First-principles data

tetragonal NiRh₄Ga₅ (P4/mmm) | r2SCAN (remark: metallic, and in good metals electrons carry most of the heat) | Pugh's ratio B/G: 3.23 | longitudinal wave velocity: 5.28 km/s | shear wave velocity: 2.47 km/s | mean acoustic wave velocity: 2.79 km/s | characteristic Debye temperature Θ: 351 K | amorphous limit of the lattice thermal conductivity: 1.0 W m⁻¹ K⁻¹
monoclinic VWP₄ (Cm) | r2SCAN (remark: metallic, and in good metals electrons carry most of the heat) | Pugh's ratio B/G: 1.35 | longitudinal wave velocity: 6.97 km/s | shear wave velocity: 4.26 km/s | mean acoustic wave velocity: 4.70 km/s | characteristic Debye temperature Θ: 577 K | amorphous limit of the lattice thermal conductivity: 1.5 W m⁻¹ K⁻¹
YVPt2Sn2 (Pmn21) | r2SCAN | Pugh's ratio B/G: 2.43 | longitudinal wave velocity: 4.40 km/s | shear wave velocity: 2.27 km/s | mean acoustic wave velocity: 2.54 km/s | characteristic Debye temperature Θ: 273 K | amorphous limit of the lattice thermal conductivity: 0.65 W m⁻¹ K⁻¹
orthorhombic Y₇Au₂Se₂ (Imm2) | r2SCAN (remark: metallic, and in good metals electrons carry most of the heat) | Pugh's ratio B/G: 1.98 | longitudinal wave velocity: 4.08 km/s | shear wave velocity: 2.24 km/s | mean acoustic wave velocity: 2.50 km/s | characteristic Debye temperature Θ: 250 K | amorphous limit of the lattice thermal conductivity: 0.54 W m⁻¹ K⁻¹